Calculated properties

According to r2SCAN meta-GGA, TaNi<sub>5</sub>Cu<sub>2</sub> (space group #139) has an interband ε2 (0.5 eV) of 59, an interband ε2 (0.75 eV) of 56, an interband ε2 (1 eV) of 55, an interband ε2 (1.25 eV) of 38, an interband ε2 (1.5 eV) of 41 and an interband ε2 (2 eV) of 33. At the r2SCAN meta-GGA level, VRu2Pt (space group P4/mmm) shows an interband ε2 (3 eV) of 26 and an interband ε2 (5 eV) of 6.4. At the r2SCAN meta-GGA level, Ag<sub>3</sub>Zn (space group #59) shows an interband ε2 (3 eV) of 2.1 and an interband ε2 (5 eV) of 4.0. At the r2SCAN meta-GGA level, Mg2AuZn (space group Fm-3m) shows an interband ε2 (3 eV) of 2.2 and an interband ε2 (5 eV) of 3.4. At the r2SCAN meta-GGA level, La2PdAu2 (space group C2/m) shows an interband ε2 (0.5 eV) of 75, an interband ε2 (0.75 eV) of 52, an interband ε2 (1 eV) of 35, an interband ε2 (1.25 eV) of 25, an interband ε2 (1.5 eV) of 20 and an interband ε2 (2 eV) of 11. At the r2SCAN meta-GGA level, Hf<sub>2</sub>Rh<sub>3</sub>Ga (space group #164) shows an interband ε2 (3 eV) of 15 and an interband ε2 (5 eV) of 13. At the r2SCAN meta-GGA level, Sr<sub>4</sub>Mg<sub>3</sub>Ga<sub>2</sub> (space group #12) shows an interband ε2 (0.5 eV) of 78, an interband ε2 (0.75 eV) of 54, an interband ε2 (1 eV) of 37, an interband ε2 (1.25 eV) of 27, an interband ε2 (1.5 eV) of 19 and an interband ε2 (2 eV) of 11. At the r2SCAN meta-GGA level, Y<sub>3</sub>Sc<sub>3</sub>ReTe<sub>2</sub> (space group #189) shows an interband ε2 (0.5 eV) of 55, an interband ε2 (0.75 eV) of 29, an interband ε2 (1 eV) of 29, an interband ε2 (1.25 eV) of 26, an interband ε2 (1.5 eV) of 17 and an interband ε2 (2 eV) of 18. At the r2SCAN meta-GGA level, Zr<sub>2</sub>B (space group #12) shows an interband ε2 (0.5 eV) of 41, an interband ε2 (0.75 eV) of 49, an interband ε2 (1 eV) of 51, an interband ε2 (1.25 eV) of 44, an interband ε2 (1.5 eV) of 34 and an interband ε2 (2 eV) of 23. According to r2SCAN meta-GGA, Y4Ir2Zn (space group R-3m) has an interband ε2 (3 eV) of 10 and an interband ε2 (5 eV) of 12. At the r2SCAN meta-GGA level, NiAuAs<sub>4</sub> (space group #14) shows an interband ε2 (0.5 eV) of 25, an interband ε2 (0.75 eV) of 17, an interband ε2 (1 eV) of 21, an interband ε2 (1.25 eV) of 32, an interband ε2 (1.5 eV) of 32 and an interband ε2 (2 eV) of 33. According to r2SCAN meta-GGA, ScZr<sub>4</sub>Zn<sub>5</sub> (space group #123) has an interband ε2 (3 eV) of 18 and an interband ε2 (5 eV) of 6.1. According to r2SCAN meta-GGA, FeB-type ThSi has an interband ε2 (0.5 eV) of 71, an interband ε2 (0.75 eV) of 55, an interband ε2 (1 eV) of 48, an interband ε2 (1.25 eV) of 36, an interband ε2 (1.5 eV) of 32 and an interband ε2 (2 eV) of 21. According to r2SCAN meta-GGA, La<sub>5</sub>Sn<sub>3</sub>P (space group #193) has an interband ε2 (3 eV) of 11 and an interband ε2 (5 eV) of 9.1. At the r2SCAN meta-GGA level, NbV4W (space group F-43m) shows an interband ε2 (0.5 eV) of 44, an interband ε2 (0.75 eV) of 51, an interband ε2 (1 eV) of 37, an interband ε2 (1.25 eV) of 35, an interband ε2 (1.5 eV) of 41 and an interband ε2 (2 eV) of 44. At the r2SCAN meta-GGA level, YRu<sub>2</sub>RhB (space group #123) shows an interband ε2 (0.5 eV) of 22, an interband ε2 (0.75 eV) of 27, an interband ε2 (1 eV) of 35, an interband ε2 (1.25 eV) of 24, an interband ε2 (1.5 eV) of 20 and an interband ε2 (2 eV) of 13. At the r2SCAN meta-GGA level, La<sub>2</sub>Pd<sub>4</sub>Sb<sub>3</sub>P (space group #115) shows an interband ε2 (3 eV) of 11 and an interband ε2 (5 eV) of 7.5. According to r2SCAN meta-GGA, VMoRh (space group #129) has an interband ε2 (3 eV) of 26 and an interband ε2 (5 eV) of 14. At the r2SCAN meta-GGA level, WRh3Pt (space group P-1) shows an interband ε2 (0.5 eV) of 182, an interband ε2 (0.75 eV) of 110, an interband ε2 (1 eV) of 78, an interband ε2 (1.25 eV) of 60, an interband ε2 (1.5 eV) of 48 and an interband ε2 (2 eV) of 42. At the r2SCAN meta-GGA level, Zr<sub>2</sub>Rh<sub>6</sub>B (space group #225) shows an interband ε2 (0.5 eV) of 35, an interband ε2 (0.75 eV) of 36, an interband ε2 (1 eV) of 37, an interband ε2 (1.25 eV) of 17, an interband ε2 (1.5 eV) of 13 and an interband ε2 (2 eV) of 21. According to r2SCAN meta-GGA, SrCa8Rh2 (space group C2/m) has an interband ε2 (3 eV) of 4.5 and an interband ε2 (5 eV) of 2.6. At the r2SCAN meta-GGA level, Ti<sub>2</sub>Pd<sub>4</sub>Pt (space group #12) shows an interband ε2 (0.5 eV) of 57, an interband ε2 (0.75 eV) of 40, an interband ε2 (1 eV) of 31, an interband ε2 (1.25 eV) of 29, an interband ε2 (1.5 eV) of 27 and an interband ε2 (2 eV) of 30. At the r2SCAN meta-GGA level, SrAg<sub>4</sub>In (space group #216) shows an interband ε2 (0.5 eV) of 97, an interband ε2 (0.75 eV) of 23, an interband ε2 (1 eV) of 11, an interband ε2 (1.25 eV) of 20, an interband ε2 (1.5 eV) of 33 and an interband ε2 (2 eV) of 24. According to r2SCAN meta-GGA, TiV<sub>2</sub>Rh (space group #216) has an interband ε2 (3 eV) of 19 and an interband ε2 (5 eV) of 10.